First-principles data

[DFT-r2SCAN] intermetallic TiIrGa in P-62m, no. 189 (remark: metallic, and in good metals electrons carry most of the heat): electronic thermal conductivity at 300 K from the Wiedemann–Franz law (PBEsol+SOC) = 7.3 W/m-K, Pugh's ductility index (B/G) = 2.18, longitudinal sound velocity = 5.32 km/s, transverse wave speed c_T = 2.84 km/s, average elastic wave velocity v_m = 3.17 km/s, T_D = 383 K, minimum lattice contribution to the thermal conductivity = 1.0 W/m-K
[r2SCAN with HSE06 band edges] GeAs2O4 in P21/c, Al on Ge's site, in the growth that favours it most: defect formation energy ΔH_D,q (q = 0, E_F = E_V) = 1.83 eV, defect formation energy ΔH_D,q (q = -1, E_F = E_V) = 5.93 eV
[r2SCAN+rVV10 shifted to the HSE06 gap] Rb3Sc2TiTe6 in C2/m: index of refraction at 589 nm for light polarized perpendicular to the ab-plane = 2.68, refractive index at 589 nm in a direction 13° from the b axis = 3.26, 589 nm refractive index along an indicatrix axis inclined at 13° to a = 3.31
[DFT-r2SCAN] indium hafnium fluoride In3HfF7 in Cm, no. 8 (remark: has imaginary modes; without LO-TO splitting): highest phonon wavenumber at q = 0 (without LO–TO splitting) = 583 cm⁻¹
[DFT-r2SCAN] Ca2Mg3Ga in Cm: CIELAB lightness L* = 86, a* value = 5, CIELAB yellow-blue coordinate b* = 0.00, C*_ab = 5
[DFT-r2SCAN] intermetallic La6IrPt5 in C2/m, no. 12, 193Ir Mössbauer spectrum: isomer shift at Ir nuclei with respect to a metallic Ir absorber = 3.50 mm/s
[DFT-r2SCAN] BaCu2Ga3 in P6/mmm: plasma frequency = 5.66 eV, v_F,rms = 8.36 ×10⁵ m/s, ρ_0 × λ = 13.4 ×10⁻¹⁶ Ω m², minimum plasma energy ħω_p = 5.56 eV, maximum plasma frequency = 5.86 eV, ρ_0λ along the best axis = 12.8 ×10⁻¹⁶ Ω m²
[r2SCAN+U] barium bismuth cobalt oxide BaBiCoO4 in P-1, no. 2: formation energy = -1.77 eV/atom